First-principles data

formula, symmetry, method, result, experimental value
ordered Ta0.5Nb0.5W0.5Mo0.5, "F-43m, #216", DFT (r2SCAN), ΔE_hull 19 meV per atom; cohesion energy 7.11 eV per atom; total density of states (TDOS) at EF 0.59 per eV per atom; unrenormalised electronic heat capacity coefficient 2.80 mJ/(mol K²); density ρ 13.74 g/cc; formation energy per atom including spin-orbit coupling -0.109 eV per atom, "Ta0.5Nb0.5W0.5Mo0.5 (bcc, Im-3m): density = 13.7 g/cm³"
LaNi2PN, "Cmcm, #63", PBEsol+DMFT, Sommerfeld parameter γ 9.735 mJ/(mol K²), -